Calculations on Mn4TiO6 [I-4] with r2SCAN+U yield a largest site-resolved magnetic moment of 4.04 μ_B, a magnetisation μ$_{0M}$ of 0.00 T and a magnetic energy difference ΔE = E$_{other}$ − E$_{FM}$ (lowest-energy other order) of -83 meV per magnetic atom.

Calculations on Ru$_2$Th [Fd$\bar{3}$m] with r2SCAN (remark: the magnetic order is undecided) yield a largest site-resolved magnetic moment of 0.24 μ_B, a magnetisation μ$_{0M}$ of 0.09 T and a magnitude of the spin polarisation P at the Fermi energy of 48 %.

Calculations on LaMnCoGe2 [I-4m2] with r2SCAN yield a largest site-resolved magnetic moment of 3.54 μ_B, a magnetisation μ$_{0M}$ of 0.00 T and a magnitude of the spin polarisation P at the Fermi energy of 0.0 %.

With r2SCAN, we obtain for Co$_7$Fe$_7$Si$_2$ [P$\bar{4}$3m] a largest site-resolved magnetic moment of 2.86 μ_B, a magnetisation μ$_{0M}$ of 1.95 T, a magnitude of the spin polarisation P at the Fermi energy of 8 % and a magnetic energy difference ΔE = E$_{other}$ − E$_{FM}$ (lowest-energy other order) of 153 meV per magnetic atom.

Calculations on Ca4CoO5 [C2/m] with r2SCAN+U (remark: the magnetic order is undecided) yield a largest site-resolved magnetic moment of 2.67 μ_B, a magnetisation μ$_{0M}$ of 0.27 T and a magnetic energy difference ΔE = E$_{other}$ − E$_{FM}$ (lowest-energy other order) of 0.0 meV per magnetic atom.

With r2SCAN, we obtain for Ce2UO6 [P-3m1] a largest site-resolved magnetic moment of 0.87 μ_B, a magnetisation μ$_{0M}$ of 0.19 T, a magnitude of the spin polarisation P at the Fermi energy of 100 % and a magnetic energy difference ΔE = E$_{other}$ − E$_{FM}$ (lowest-energy other order) of 5 meV per magnetic atom.

With r2SCAN+U, we obtain for FeClF [P4$_2$/mmc] a largest site-resolved magnetic moment of 3.35 μ_B, a magnetisation μ$_{0M}$ of 0.00 T and a magnetic energy difference ΔE = E$_{other}$ − E$_{FM}$ (lowest-energy other order) of -27.6 meV per magnetic atom.

With r2SCAN+rVV10, we obtain for UOBr [P4/nmm] a largest site-resolved magnetic moment of 2.34 μ_B, a magnetisation μ$_{0M}$ of 0.00 T and a magnetic energy difference ΔE = E$_{other}$ − E$_{FM}$ (lowest-energy other order) of -8 meV per magnetic atom.